DFT results

Ga4Ni [Im-3m, cubic]; DFT-r2SCAN; shear modulus 42.0 GPa; Young's modulus of elasticity 109 GPa; Poisson's coefficient ν 0.30; crystallographic density Dx 6.64 g/cm^3; bulk modulus B 90.8 GPa; universal anisotropy index A^U 0.00
R-3m PtTe(0001) on P-3m1 ZrS2(0001); r2SCAN+rVV10; shortest distance across the interface 3.38 Å; interfacial dipole shift -0.70 eV